Calculated properties

| Crystal | Space group | Functional | Ni3ZnO7–Ni3CdO7 mixing energy (R-3 endmembers as reference) [meV per atom] |
|---|---|---|---|
| Ni6ZnCdO14 | R3 | r²SCAN | 15.33 |